Computed values

| crystal | symmetry | functional | calculated band gap [eV] | expt. |
|---|---|---|---|---|
| zinc-blende CdSe | F-43m | GW (G0W0@r²SCAN) | 1.73 | band gap 1.7 eV (zincblende, 300 K) |
| Ca3PbPo4 | Pmmm, #47 | r²SCAN+rVV10 | 1.53 | - |